compound & symmetry & case & method & remark & result \\
\hline
melt-quenched amorphous SiO$_{2}$–MgO–TiO$_{2}$ (62 mol% SiO$_{2}$, 31 mol% MgO, 7 mol% TiO$_{2}$) & - & - & a learned potential & - & density 2.492 g/cm³; number density 72.965 atoms/nm³; mean coordination of the cations 4.259 \\
LaScC & Pmmn & (012) surface, ending in LaSc over C & r2SCAN+rVV10 & - & tensile surface stress averaged over directions 0.6 N/m \\
D03 Fe3Ga & Fm-3m & (111) surface, ending in half a plane of Fe over Fe and Ga & r²SCAN & - & moment within spheres of topmost atoms (Fe) 2.88 μB \\
P6/mmm MgB$_{2}$(0001)/Cmm2 V$_{2}$MoO$_{8}$(010) interface & - & - & r2SCAN+rVV10 & this method failed a lab check: work of separation & work of separation 3.61 J/m² \\
Be$_{2}$PtCo & Fm$\bar{3}$m & - & r²SCAN & - & absorption of a small sphere in water (400 to 700 nm) 15 μm²/μm³; absorption of a small sphere in water (700 to 1350 nm) 5.4 μm²/μm³ \\
RbLaS2 & R-3m & - & r2SCAN+rVV10 & - & isochoric specific heat at 298 K 0.329 J/(g K) \\
Cs3Ge2S4 & C2/c & - & r2SCAN+rVV10 & - & resistivity times mean free path along worst axis 454 ×10⁻¹⁶ Ω m² \\
Sc4Ni2RuIn & R-3m & - & r²SCAN & - & colour CIELAB (L*) 71; colour CIELAB (a*) -4; colour CIELAB (b*) -1; colour CIELAB (C*) 4 \\